DFT results

With r²SCAN, we obtain for Cr4RuPd in F-43m a chromium electric field gradient (V_zz) of -5.92 ×10²¹ V/m², an EFG asymmetry parameter η at the Cr site of 0.00, a Cr quadrupolar coupling magnitude of 21.5 MHz, a position of the highest-frequency peak in the chromium NQR spectrum of 10.7 MHz, a ruthenium electric field gradient (V_zz) of 0.00 ×10²¹ V/m² and a palladium electric field gradient (V_zz) of 0.00 ×10²¹ V/m².
Calculations on monoclinic LaKSiSe₄ in No. 4 with r2SCAN+rVV10 yield an rms atomic displacement of potassium per Cartesian direction at 298 K of 0.174 Å, an rms atomic displacement of lanthanum per Cartesian direction at 298 K of 0.119 Å, an rms atomic displacement of silicon per Cartesian direction at 298 K of 0.113 Å and an rms atomic displacement of selenium per Cartesian direction at 298 K of 0.130 Å.
With r2SCAN+rVV10, we obtain for monoclinic Rb₃BAsP in No. 9 a density-of-states mass of conduction electrons of 0.65 m₀, an effective conduction band density of states (300 K) of 1.3e+19 per cm³, an energy separation to the next conduction band of 0.40 eV, a hole effective mass m_p* of 2.5 m₀, a density-of-states mass m_d* for holes of 3.7 m₀ and a N_V (300 K) of 1.8e+20 per cm³.
With r2SCAN+rVV10, we obtain for orthorhombic C₁₈H₁₂BeN₂O₂S₂ in No. 41 a Be quadrupolar coupling magnitude of 0.352 MHz, a position of the highest-frequency peak in the beryllium NQR spectrum of 0.177 MHz, an oxygen electric field gradient (V_zz) of 13.7 ×10²¹ V/m², an EFG asymmetry parameter η at the O site of 0.57, an O quadrupolar coupling magnitude of 8.47 MHz and a position of the highest-frequency peak in the oxygen NQR spectrum of 2.41 MHz.